Computed values

With r2SCAN, we obtain for orthorhombic LuNiSi in No. 62 a unit cell volume of 190.8 Å³, a number of formula units Z of 4 and a volume per atom of 15.90 Å³.